| Compound | Space group | Case | Theory | Remark | Result |
|---|---|---|---|---|---|
| titanium nitride (100) on top of potassium antimonide (10-10), coincidence cell 4 | - | - | r2SCAN+rVV10 | this method failed a lab check: work of separation | work of separation 0.273 J m-2 |
| GaO₂Sn | #166 | - | r2SCAN meta-GGA | metallic, and in good metals electrons carry most of the heat | electronic heat conductivity λ_e at 300 K by the Wiedemann–Franz–Lorenz law 94 W/m-K; K/μ 2.37; longitudinal sound velocity 5.76 km s⁻¹; shear wave velocity 3.00 km s⁻¹; Debye-averaged speed of sound 3.35 km s⁻¹; Debye temperature 422 K; minimal lattice thermal conductivity (k_min) 1.2 W/m-K |
| In(SeO3)(OH) | P-1 | - | r2SCAN shifted to the HSE06 gap | - | refractive index extrapolated to infinite wavelength 1.81; high-frequency dielectric constant 3.29; RI at 589 nm 1.84; double refraction at long wavelengths 0.076; birefringence at 589 nm 0.082; V-number 37 |
| CaLa2Ru6P6 | Immm | - | r2SCAN meta-GGA | - | zz component of the Ca electric-field-gradient tensor in its principal axis system -1.39 ×10²¹ V/m²; quadrupole asymmetry parameter for calcium 0.18; magnitude of the Ca quadrupole coupling constant 1.38 MHz; highest ν_NQR(Ca) 0.294 MHz; zz component of the La electric-field-gradient tensor in its principal axis system -6.48 ×10²¹ V/m²; quadrupole asymmetry parameter for lanthanum 0.23 |
| CaO₆PtTe | #149 | - | r2SCAN meta-GGA | - | zz component of the Ca electric-field-gradient tensor in its principal axis system -1.66 ×10²¹ V/m²; quadrupole asymmetry parameter for calcium 0.00; magnitude of the Ca quadrupole coupling constant 1.64 MHz; highest ν_NQR(Ca) 0.351 MHz; zz component of the Te electric-field-gradient tensor in its principal axis system 7.29 ×10²¹ V/m²; quadrupole asymmetry parameter for tellurium 0.00 |
| corundum (Al₂O₃) | - | C_{Al}–Cl_{O} center | PBE0 | C_Al–Cl_O(-2) can rearrange into a lower defect; C_Al–Cl_O(-2) has rearranged away from the named sites; C_Al–Cl_O can rearrange into a lower defect | charge-state transition level (0/−2) referenced to the VBM 5.73 eV |
| nickel oxide (100)/V₂Se₉(110) junction | - | - | r2SCAN+rVV10 with HSE06 band edges | - | valence band offset (film relative to the substrate) -0.93 eV; conduction band offset (film relative to the substrate) 2.16 eV |
| Ga₂LaMgZn | #119 | - | r2SCAN meta-GGA | - | heat of formation -0.5 eV atom⁻¹ |
| Hf₈Pt | #139 | - | r2SCAN meta-GGA | - | heat of formation -0.1 eV atom⁻¹ |
| BCo | #62 | B 1s core level, reference: ZrB2, in space group 191 | r2SCAN meta-GGA | - | binding energy E_B (E_F = 0) 188.32 eV; core-electron binding energy shift (ΔCEBE) 0.42 eV; core-level shift in the initial-state approximation 0.48 eV; final-state contribution to the CLS -0.05 eV |
| CrRu2Ir | P4/mmm | - | r2SCAN meta-GGA | - | absolute value of the spin moment μ_S at the Cr site (SOC included) 2.55 Bohr magnetons; absolute value of the spin moment μ_S at the Ru site (SOC included) 0.77 Bohr magnetons; absolute value of the spin moment μ_S at the Ir site (SOC included) 0.30 Bohr magnetons; net spin magnetic moment including spin–orbit interaction 0.81 μB per formula unit |
| Ca₂HfS₄ | #55 | - | r2SCAN meta-GGA | - | average Bader volume of Ca 13.6 Å3; average Bader volume of Hf 12.4 Å3; average Bader volume of S 29.7 Å3 |
| GaMnNbRu | #216 | -1.5% biaxial strain in the (001) plane | PBEsol+DMFT | - | largest paramagnetic-state d-shell local moment at long times 1.166 Bohr magnetons; max. instantaneous d moment 2.208 Bohr magnetons; quasiparticle mass renormalisation 1.908 |
| Y2Ni2Pt5Ga | P4/mbm | - | r2SCAN meta-GGA | - | heat of formation -0.9 eV atom⁻¹ |
| CaCl₆NaSc | #163 | - | r2SCAN+rVV10 | - | K/μ 2.13; longitudinal sound velocity 4.22 km s⁻¹; shear wave velocity 2.26 km s⁻¹; Debye-averaged speed of sound 2.53 km s⁻¹; Debye temperature 256 K; minimal lattice thermal conductivity (k_min) 0.56 W/m-K |
| RbNaOsCl6 | C2 | - | HSE06 hybrid DFT | - | calculated minimum direct energy gap 1.67 eV |
| MnHfBr6 | P-31c | - | r2SCAN+U+rVV10 | - | volume per atom 30 Å^3/atom |
| BiLuO₄ | #15 | holes | r2SCAN + SOC | The undoped crystal's own electrons and holes change the coefficient by 10 μV/K or more up to 10¹⁹ per cm³ at 900 K, and the second set's often at heavier doping and lower temperature too. Those values, of which some even have their sign reversed, hang on the gap, and on giving electrons and holes the same relaxation time. r2SCAN usually makes a gap too narrow. HSE06 gives these bands a gap of 2.07 eV | S (900 K, doping 1e+18 cm⁻³) -208 μV K⁻¹; S (900 K, doping 1e+19 cm⁻³) 606 μV K⁻¹; S (900 K, doping 1e+20 cm⁻³) 451 μV K⁻¹; S (900 K, doping 1e+21 cm⁻³) 258 μV K⁻¹ |
| C₁₂H₁₀Li₂O₆ | #15 | - | r2SCAN+rVV10 | - | C11 139 GPa; C12 8.5 GPa; C13 15.8 GPa; C22 33.9 GPa; C23 18.7 GPa; C33 30.3 GPa |
| Nb2Mo | P4/mmm | - | BEEF-vdW | - | near-Fermi-level density of states (DOS, window half-width ≈ 0.4 eV) 1.003 states/eV per atom |
| Co2AlSi | P21 | - | r2SCAN meta-GGA | - | calculated density 6.404 g cm⁻³; mean nearest-neighbour (NN) spacing 2.298 Å; average distance between Si and its 13 nearest neighbours 2.569 Å; average distance between Al and its 13 nearest neighbours 2.574 Å |
| B₂Cl₈Sr | #15 | - | r2SCAN+rVV10 | - | valence-band separation E_v1 − E_v2 0.00 eV |
| Cu2MoO4 | I-42d | - | r2SCAN+U | - | volume per atom 13 Å^3/atom |
| CsF₆KPb | #149 | - | r2SCAN + SOC | - | spin-orbit-induced spin splitting in the valence band 38 meV; VB spin-splitting coefficient α 0.35 eV Å; conduction-band spin splitting Δ_c 0.00 meV |